Simulation summary

r2SCAN gives AgBa3Sn (P2_1/m, monoclinic) a cell volume V of 408.3 Å³ and a number of formula units Z of 2. r2SCAN gives EuGe2Ni2 (I4/mmm, tetragonal) a cell volume V of 168.6 Å³, a number of formula units Z of 2 and a volume per atom of 16.86 Å³. rVV10+U predicts that AlAu2BSe4 (I-4, tetragonal) has a cell volume V of 362.3 Å³, a number of formula units Z of 2 and a volume per atom of 22.64 Å³. r2SCAN gives Cr2K2O8Sr (R-3m, rhombohedral) a cell volume V (hexagonal axes, Z = 3) of 580.3 Å³. r2SCAN gives NOSrY (P4/mmm, tetragonal) a cell volume V (4 atoms) of 63.59 Å³. HSE06 predicts that YNbS4 (I41/a) has a cell volume V of 544.7 Å³, a number of atoms in the cell of 24 and a volume per atom of 22.69 Å³. r2SCAN predicts that BaO12Sc2Te4 (P-1, triclinic) has a cell volume V of 321.7 Å³, a number of formula units Z of 1 and a volume per atom of 16.93 Å³. MACE-MPA-0 (machine-learned potential) gives NiP4Pb3 (I-42m, tetragonal) a cell volume V of 417.4 Å³ and a number of atoms in the cell of 16.